compound, symmetry, theory, result
MnPt₈Zn₂, C2/m, r²SCAN, abs(CQ) for Zn 6.84 MHz; maximum zinc nuclear quadrupole resonance (NQR) frequency 2.05 MHz
Ca₃MnAl₃Si₂, P-62m, r²SCAN, abs(CQ) for Mn 26.7 MHz; maximum manganese nuclear quadrupole resonance (NQR) frequency 8.01 MHz; principal component of the electric field gradient at the aluminum site -1.90 ×10²¹ V/m²; EFG asymmetry (Al) 0.43; abs(CQ) for Al 6.72 MHz; maximum aluminum nuclear quadrupole resonance (NQR) frequency 1.95 MHz
Hg2Cr2O8·H2O, C2/c, r2SCAN+rVV10, abs(CQ) for H 0.261 MHz; maximum hydrogen nuclear quadrupole resonance (NQR) frequency 0.204 MHz
Pd14CuSb, Amm2, r²SCAN, abs(CQ) for Sb 57.8 MHz; maximum antimony nuclear quadrupole resonance (NQR) frequency 15.7 MHz
RbBeVO₄, Pna2₁, r²SCAN, abs(CQ) for Be 0.088 MHz; maximum beryllium nuclear quadrupole resonance (NQR) frequency 0.047 MHz; principal component of the electric field gradient at the vanadium site 0.63 ×10²¹ V/m²; EFG asymmetry (V) 0.97; abs(CQ) for V 0.797 MHz; maximum vanadium nuclear quadrupole resonance (NQR) frequency 0.154 MHz
Na₂Sr₃ZrO₆, C2/m, r²SCAN, abs(CQ) for Zr 4.38 MHz; maximum zirconium nuclear quadrupole resonance (NQR) frequency 1.25 MHz
TlSn₂VF₈, P-1, r2SCAN+U, abs(CQ) for V 9.18 MHz; maximum vanadium nuclear quadrupole resonance (NQR) frequency 1.96 MHz
Na₂EuP₄O₁₂, P4/nbm, r²SCAN, abs(CQ) for Eu 92.0 MHz; maximum europium nuclear quadrupole resonance (NQR) frequency 27.6 MHz; principal component of the electric field gradient at the phosphorus site -8.13 ×10²¹ V/m²; EFG asymmetry (P) 0.60